Calculated properties

With PBEsol, we obtain for Pt2MnSb (space group I4/mmm, no. 139) (remark: another spin order may be lower) a magnetic moment per formula unit of 3.91 μB.
Calculations on WTa6Ti (space group R3m, no. 160) with r2SCAN+rVV10 yield a magnetic moment per formula unit of 0.00 μB.
With r2SCAN, we obtain for YbLiO2 (space group I4_1/amd, no. 141) a magnetic moment per formula unit of 1.0 μB.
With r2SCAN+D3(BJ)-ATM, we obtain for VRb2Cl3F (space group Immm, no. 71) (remark: not the ground state) a magnetic moment per formula unit of 3.00 μB.
Calculations on Hf2C (space group R-3m) with r2SCAN yield a magnetic moment per formula unit of 0.00 μB.
With optB86b-vdW, we obtain for NiLi4N2 (space group Immm, no. 71) (remark: not the ground state) a magnetic moment per formula unit of 1.89 μB.
Calculations on Ni2MnCa2 (space group C2/m, no. 12) with LDA yield a magnetic moment per formula unit of 0.00 μB.
Calculations on NiK2Br4 (space group I4/mmm, no. 139) with r2SCAN+rVV10 yield a magnetic moment per formula unit of 0.00 μB.
Calculations on Ru2Ba6N6O (space group R-3, no. 148) with r2SCAN+D3(BJ) (remark: other calculations of this phase find no net moment) yield a magnetic moment per formula unit of 2.21 μB.
Calculations on CuTmS2 (space group Pnma, no. 62) with r2SCAN (remark: 4f moments left out) yield a magnetic moment per formula unit of 0.00 μB.
With r2SCAN, we obtain for GaCo4Hf3 (space group P4/mmm, no. 123) (remark: another spin order may be lower) a magnetic moment per formula unit of 3.06 μB.
Calculations on SrZnO2 (space group Pnma) with r2SCAN yield a magnetic moment per formula unit of 0.00 μB.